PBEsol run on TiF3 (space group Pm-3m) finished: unit cell volume (4 atoms) = 59.28 Å³, volume per atom = 14.82 Å³
r²SCAN+rVV10 run on Hg2MgSe2Te (space group Immm) finished: cell volume V (12 atoms) = 288.7 Å³
MACE-MPA-0 (machine-learned potential) run on Ru2Mn (space group P-3m1) (remark: not the ground state) finished: conventional cell volume = 41.21 Å³, number of atoms in the cell = 3, volume per atom = 13.74 Å³
r2SCAN run on Y3InN (space group Pm-3m) finished: cell volume (Z = 1) = 111.3 Å³, volume per atom = 22.26 Å³
r²SCAN0 run on Sr16Si7O29(NO3) (space group P1) finished: volume of the conventional unit cell = 772.8 Å³, number of formula units Z = 1
optB86b-vdW run on Pb3S2Br2 (space group C2/m) finished: volume of the unit cell (14 atoms) = 443.1 Å³
MACE-MPA-0 (machine-learned potential) run on LaPdInGa2 (space group F222) finished: cell volume V (Z = 4) = 428.1 Å³, volume per atom = 21.41 Å³
r²SCANh run on caesium silver indium chloride double perovskite finished: cell volume (Z = 4) = 1162 Å³
r2SCAN run on LaPtIn (space group P-62m) finished: conventional cell volume = 216.1 Å³, number of formula units Z = 3
MACE-MPA-0 (machine-learned potential) run on AlB3N4 (space group P-4m2) finished: cell volume V = 56.11 Å³, number of formula units Z = 1
PBEsol run on Y8AsP3Sb4 (space group I4/mmm) finished: unit cell volume = 819.8 Å³, number of formula units Z = 2
r²SCAN+SOC run on Ta2NbPd (space group P4/mmm) finished: volume of the unit cell (Z = 1) = 68.21 Å³
TM run on BaFe2Sb2 (space group I4/mmm) (remark: not the ground state) finished: unit cell volume = 231.1 Å³, number of atoms in the cell = 10
r2SCAN run on potassium lanthanum tetrafluoride (space group I4_1/amd) finished: unit cell volume (Z = 4) = 407.5 Å³
BEEF-vdW run on Ti5Pb (space group Cmmm) finished: unit cell volume (Z = 2) = 221.4 Å³
rev-vdW-DF2 run on diarsenic triselenide (space group R-3m) finished: unit cell volume (hexagonal axes) = 348.0 Å³, number of formula units Z = 3, volume per atom = 23.20 Å³
PBEsol run on B2 ScRh (space group Pm-3m) finished: volume of the unit cell (2 atoms) = 32.38 Å³
PBEsol run on PdSeS (space group P2_1/c) finished: unit cell volume = 236.3 Å³, number of formula units Z = 4
r2SCAN run on TiRu2Ni (space group I-4m2) finished: unit cell volume = 105.9 Å³, number of formula units Z = 2
PBE run on Cd2Hg2SeTe3 (space group Cm) finished: conventional cell volume (16 atoms) = 560.1 Å³, volume per atom = 35.01 Å³
r2SCAN run on TlTaSe2 (space group P-6m2) finished: conventional cell volume = 92.72 Å³, number of atoms in the cell = 4, volume per atom = 23.18 Å³
HSE06+D3 run on corrosive sublimate (space group P-3m1) finished: unit cell volume = 74.79 Å³, number of atoms in the cell = 3, volume per atom = 24.93 Å³
MACE-MPA-0 (machine-learned potential) run on RhCu (space group I4_1/amd) finished: volume of the unit cell = 105.1 Å³, number of formula units Z = 4
PW91 run on Ti3Cu2Ag (space group Pmmn) finished: unit cell volume = 183.7 Å³, number of atoms in the cell = 12